According to r2SCAN, Zr2NbSiC4 in No. 156 has a formation energy of -0.18 eV per atom.
At the r2SCAN level, AgPt3B in No. 187 shows a volume-normalized absorption cross section of a small nanosphere in water (400–700 nm) of 19 μm²/μm³ and a volume-normalized absorption cross section of a small nanosphere in water (700–1350 nm) of 4.4 μm²/μm³.
According to HSE06, CrBaTeO6 in No. 5 has a high-frequency relative permittivity of 3.71, an index of refraction of 1.93, a Δn of 0.283, a sub-bandgap reflectance of 0.100 and a high-frequency polarizability α_∞ of 15.1 Å³ per formula unit.
According to r2SCAN on a learned potential's paths, C vacancy hopping in Al3Y5C4 in No. 127 (path: the easiest that leads in all three directions) has a 3D migration barrier of 3.65 eV.
According to HSE06 + spin-orbit coupling, free carriers (electrons) in TeSeO4 in No. 9 has a Seebeck coefficient at 900 K and a carrier concentration of 1e+18 cm⁻³ of -706 μV/K, a Seebeck coefficient at 900 K and a carrier concentration of 1e+19 cm⁻³ of -508 μV/K, a Seebeck coefficient at 900 K and a carrier concentration of 1e+20 cm⁻³ of -310 μV/K and a Seebeck coefficient at 900 K and a carrier concentration of 1e+21 cm⁻³ of -123 μV/K.
At the PBEsol level, AuSrBaO2I in No. 12 shows an ε(0) of 9.0.
At the r2SCAN level, ZrTi6Ge4 in R-3m shows a density of states at the Fermi level of 0.70 per eV per atom.
According to r2SCAN, AlTb in No. 57 has a nearest-neighbour spacing d(Al–Al) of 2.72 Å and a distance between the nearest terbium and aluminum atoms of 3.07 Å.